r²SCAN run on CaSc4Ni5 intermetallic (P4/mmm, #123) finished: E_hull = 58 meV/atom, atomization energy per atom = 4.51 eV atom⁻¹, DOS at EF = 0.58 per eV per atom, γ_bare = 13.8 mJ/(mol K²), ρ = 5.22 g/cc
r²SCAN run on Ba2CaZn6 intermetallic (P6/mmm, #191) finished: E_hull = 48 meV/atom, atomization energy per atom = 1.87 eV atom⁻¹, DOS at EF = 0.68 per eV per atom, γ_bare = 14.40 mJ/(mol K²), ρ = 4.97 g/cc
r2SCAN+rVV10 run on Pt2La6AsSe3 (C2/m, #12) finished: E_hull = 64 meV/atom, atomization energy per atom = 5.88 eV atom⁻¹, DOS at EF = 0.70 per eV per atom, γ_bare = 19.8 mJ/(mol K²), ρ = 7.47 g/cc, energy of formation including the spin-orbit interaction = -1.804 eV atom⁻¹
r²SCAN run on La2CoGa2 intermetallic (C2/m, #12) finished: E_hull = 87 meV/atom, atomization energy per atom = 4.12 eV atom⁻¹, DOS at EF = 0.60 per eV per atom, γ_bare = 7.05 mJ/(mol K²), ρ = 6.91 g/cc
r2SCAN+rVV10 run on BaEuZnTe3 (barium europium zinc telluride) (Cmcm, #63) finished: E_hull = 31 meV/atom, atomization energy per atom = 3.81 eV atom⁻¹, DOS at EF = 0.08 per eV per atom, γ_bare = 1.14 mJ/(mol K²), ρ = 6.00 g/cc, energy of formation including the spin-orbit interaction = -1.501 eV atom⁻¹
r²SCAN run on NiPtSn intermetallic (P21/m, #11) finished: E_hull = 108 meV/atom, atomization energy per atom = 4.83 eV atom⁻¹, DOS at EF = 0.53 per eV per atom, γ_bare = 3.78 mJ/(mol K²), ρ = 13.21 g/cc, energy of formation including the spin-orbit interaction = -0.271 eV atom⁻¹
r²SCAN run on LaYCu2Ge2 (lanthanum yttrium copper germanide) (P-3m1, #164) finished: E_hull = 0.0 meV/atom, atomization energy per atom = 4.69 eV atom⁻¹, DOS at EF = 0.25 per eV per atom, γ_bare = 3.48 mJ/(mol K²), ρ = 6.75 g/cc
r²SCAN run on Y3Au2In9 (Immm) finished: E_hull = 100 meV/atom, atomization energy per atom = 3.37 eV atom⁻¹, DOS at EF = 0.30 per eV per atom, γ_bare = 9.9 mJ/(mol K²), ρ = 8.35 g/cc, energy of formation including the spin-orbit interaction = -0.463 eV atom⁻¹
r2SCAN+rVV10 run on Bi2SbTe3 (P-3m1, #164) finished: E_hull = 56 meV/atom, atomization energy per atom = 2.73 eV atom⁻¹, DOS at EF = 0.019 per eV per atom, γ_bare = 0.24 mJ/(mol K²), ρ = 7.50 g/cc, energy of formation including the spin-orbit interaction = -0.135 eV atom⁻¹
r²SCAN run on Sc2Pd4In3 intermetallic (P-3m1, #164) finished: E_hull = 59 meV/atom, atomization energy per atom = 4.27 eV atom⁻¹, DOS at EF = 0.42 per eV per atom, γ_bare = 8.82 mJ/(mol K²), ρ = 8.77 g/cc
r²SCAN run on TiTaGe2As2 (P4mm) finished: E_hull = 62 meV/atom, atomization energy per atom = 4.86 eV atom⁻¹, DOS at EF = 0.22 per eV per atom, γ_bare = 3.18 mJ/(mol K²), ρ = 8.67 g/cc, energy of formation including the spin-orbit interaction = -0.502 eV atom⁻¹
r2SCAN+rVV10 run on Ba6InN (barium indium nitride) (C2/m, #12) finished: E_hull = 55 meV/atom, atomization energy per atom = 2.97 eV atom⁻¹, DOS at EF = 0.55 per eV per atom, γ_bare = 10.32 mJ/(mol K²), ρ = 4.69 g/cc
r²SCAN run on HfNb3B4 (hafnium niobium boride) (Pmm2, #25) finished: E_hull = 5 meV/atom, atomization energy per atom = 7.14 eV atom⁻¹, DOS at EF = 0.23 per eV per atom, γ_bare = 4.40 mJ/(mol K²), ρ = 8.84 g/cc, energy of formation including the spin-orbit interaction = -0.843 eV atom⁻¹
r²SCAN run on SnP4 (tin phosphide) (P21/c, #14) finished: E_hull = 105 meV/atom, atomization energy per atom = 3.28 eV atom⁻¹, DOS at EF = 0.18 per eV per atom, γ_bare = 2.05 mJ/(mol K²), ρ = 3.60 g/cc, energy of formation including the spin-orbit interaction = 0.086 eV atom⁻¹
r²SCAN run on Ag4SbS5 (I4/m) finished: E_hull = 58 meV/atom, atomization energy per atom = 3.00 eV atom⁻¹, DOS at EF = 0.46 per eV per atom, γ_bare = 10.8 mJ/(mol K²), ρ = 6.14 g/cc, energy of formation including the spin-orbit interaction = -0.115 eV atom⁻¹
r²SCAN run on TaZn5 intermetallic (Cmmm, #65) finished: E_hull = 60 meV/atom, atomization energy per atom = 2.57 eV atom⁻¹, DOS at EF = 0.30 per eV per atom, γ_bare = 4.26 mJ/(mol K²), ρ = 9.65 g/cc, energy of formation including the spin-orbit interaction = -0.019 eV atom⁻¹
r²SCAN run on SrAuSn intermetallic (Pnma, #62) finished: E_hull = 0.0 meV/atom, atomization energy per atom = 3.64 eV atom⁻¹, DOS at EF = 0.29 per eV per atom, γ_bare = 2.04 mJ/(mol K²), ρ = 8.43 g/cc, energy of formation including the spin-orbit interaction = -0.822 eV atom⁻¹
r²SCAN run on CrFe8 intermetallic (I4/mmm, #139) finished: E_hull = 20 meV/atom, atomization energy per atom = 4.51 eV atom⁻¹, DOS at EF = 0.38 per eV per atom, γ_bare = 8.10 mJ/(mol K²), ρ = 7.83 g/cc
r²SCAN run on VGdOSe2 (C2/m, #12) finished: E_hull = 38 meV/atom, atomization energy per atom = 5.45 eV atom⁻¹, DOS at EF = 0.05 per eV per atom, γ_bare = 0.55 mJ/(mol K²), ρ = 6.97 g/cc
r²SCAN run on CaAsN (P21/m, #11) finished: E_hull = 68 meV/atom, atomization energy per atom = 4.04 eV atom⁻¹, DOS at EF = 0.02 per eV per atom, γ_bare = 0.15 mJ/(mol K²), ρ = 3.89 g/cc
r²SCAN run on In2Ga7 intermetallic (P-31m, #162) finished: E_hull = 96 meV/atom, atomization energy per atom = 2.65 eV atom⁻¹, DOS at EF = 0.36 per eV per atom, γ_bare = 7.74 mJ/(mol K²), ρ = 6.46 g/cc
r²SCAN run on GdNi2P2 (gadolinium nickel phosphide) (I4/mmm, #139) finished: E_hull = 0.0 meV/atom, atomization energy per atom = 5.09 eV atom⁻¹, DOS at EF = 0.31 per eV per atom, γ_bare = 3.70 mJ/(mol K²), ρ = 7.91 g/cc
r2SCAN+U run on Fe2Cu2La2Ba2O11 (P4mm, #99) finished: E_hull = 77 meV/atom, DOS at EF = 0.08 per eV per atom, γ_bare = 3.4 mJ/(mol K²), ρ = 6.60 g/cc
r²SCAN run on YNb2Ge2 (yttrium niobium germanide) (I4/mmm, #139) finished: E_hull = 57 meV/atom, atomization energy per atom = 5.64 eV atom⁻¹, DOS at EF = 0.31 per eV per atom, γ_bare = 3.65 mJ/(mol K²), ρ = 7.13 g/cc